DFT results

r²SCAN gives Sr3Cu3Zn [Cmcm] a bulk modulus B of 38 GPa.
r2SCAN+rVV10 shifted to the HSE06 gap gives trigonal Br6 K1 Sc1 Sn1 [No. 163] an E_onset (direct absorption, α = 1/μm) of 3.68 eV, a calculated absorption onset relative to the band gap of 0.00 eV, an E_onset (direct absorption, α = 10/μm) of 3.68 eV, an absorption coefficient at 589 nm from direct transitions of 0.00 per μm and a photovoltaic efficiency limit of a 0.5 μm film from direct optical transitions of 0.6 %.
r²SCAN predicts that orthorhombic Nd1 Zn3 [No. 62] has a critical temperature T_c (Coulomb pseudopotential μ* = 0.10, 4f moments excluded) of 3.4 K and a critical temperature T_c (Coulomb pseudopotential μ* = 0.16, 4f moments excluded) of 1.7 K.
r2SCAN+rVV10 predicts that the (11-20) surface of rhombohedral Ga1 Sb1 Te1 Zn1 [No. 160] has a surface ionization potential of 5.02 eV.
LDA predicts that hexagonal Ge1 Mn1 Ni1 [No. 194] has a ΔH_f of -0.21 eV/atom.
r²SCAN gives monoclinic C3 Hf2 Sc2 [No. 12] an average volume of scandium atoms by Bader partitioning of 11.2 Å³, an average volume of hafnium atoms by Bader partitioning of 15.8 Å³ and an average volume of carbon atoms by Bader partitioning of 16.0 Å³.
BEEF-vdW gives monoclinic Pt2 Se5 Te1 Zr1 [No. 8] (remark: doubtful: it includes the strain energy of another functional's geometry) a ΔH_f of -0.57 eV/atom.
r²SCAN gives tetragonal In2 La1 Y9 [No. 123] an average volume of lanthanum atoms by Bader partitioning of 38.0 Å³, an average volume of yttrium atoms by Bader partitioning of 26.6 Å³ and an average volume of indium atoms by Bader partitioning of 45.5 Å³.
r²SCAN predicts that Te incorporated on the S sublattice (TeS) (5-fold site) in orthorhombic Cl1 Mn1 S2 Sb1 [No. 62] (on 1 of 16 sublattice sites) (remark: not the ground state) has a total magnetization of the cell of 40 μB and a maximum local spin moment of 4.503 μB.
HSE06 with spin–orbit coupling predicts that the InAs₁₋ₓPₓ (x = 0.1875)–InₓGa₁₋ₓAs (x = 0.9375) heterointerface grown on InAs₀.₈₁₂₅P₀.₁₈₇₅(001) has a band offset CBM(In₀.₉₃₇₅Ga₀.₀₆₂₅As) − CBM(InAs₀.₈₁₂₅P₀.₁₈₇₅) of -0.086 eV, a band offset VBM(InAs₀.₈₁₂₅P₀.₁₈₇₅) − VBM(In₀.₉₃₇₅Ga₀.₀₆₂₅As) of -0.078 eV, a calculated band gap of InAs₀.₈₁₂₅P₀.₁₈₇₅ of 0.484 eV and a calculated band gap of In₀.₉₃₇₅Ga₀.₀₆₂₅As of 0.319 eV.
r²SCAN gives a neutral missing Sc atom (VSc) in trigonal Ge1 Mn1 Sc1 [No. 157] (27-atom host supercell, chemical potentials taken from the elemental phases) an E_form of 3.51 eV.
MACE-MPA-0 (machine-learned potential) gives Cd2Mg5O7 [R3m] a lowest zone-centre optic mode frequency (negative when imaginary) of 29.15 cm⁻¹.
r²SCAN predicts that tetragonal Ba1 Sr1 Te2 [No. 123] ([001] axis strained uniaxially by -1%) has an a of 4.886 Å, a length of lattice vector c of 6.832 Å, a ρ of 4.888 g/cc, a mean nearest-neighbor separation of 3.416 Å, a minimum first-shell distance around Sr of 3.416 Å and a longest Sr–neighbour distance in the first coordination sphere of 3.455 Å.
r2SCAN+rVV10 and r2SCAN predicts that triclinic Ag1 In3 Se5 [No. 1] (remark: signs depend on the cell's orientation) has an e11 component of the piezoelectric stress tensor of 0.04 C m⁻², an e12 component of the piezoelectric stress tensor of 0.12 C m⁻², an e13 component of the piezoelectric stress tensor of -0.14 C m⁻², an e14 component of the piezoelectric stress tensor of -0.13 C m⁻², an e15 component of the piezoelectric stress tensor of 0.03 C m⁻² and an e16 component of the piezoelectric stress tensor of 0.02 C m⁻².
r²SCAN gives cubic Am1 Np1 O6 Ra2 [No. 225] a cell volume per atom of 17.6 Å³ per atom.
HSE gives trigonal Au2 Cl1 N3 Sr6 [No. 164] a calculated smallest direct gap of 1.29 eV, a calculated SOC-corrected band gap of 1.18 eV and a calculated spin-orbit-corrected direct band-gap energy of 1.18 eV.